Q: What does DFT (LDA) give for Bi2Sb4Se2Te7 (C2/m)?
A: The conventional cell volume (Z = 2) is 924.8 Å³.

Task: estimate the PET-MAD-S 1.6 (machine-learned potential) result for PbSn5Se2S4 (No. 5).
Answer: unit cell volume (24 atoms) 632.8 Å³

Task: estimate the DFT (r2SCAN) result for Rb2CN2 (No. 12).
Answer: unit-cell volume 206.5 Å³ and number of formula units Z 2

Q: What does SevenNet-0+D3(BJ) (machine-learned potential) give for antifluorite Mg2C?
A: The cell volume is 153.1 Å³, the number of atoms in the cell is 12 and the volume per atom is 12.76 Å³.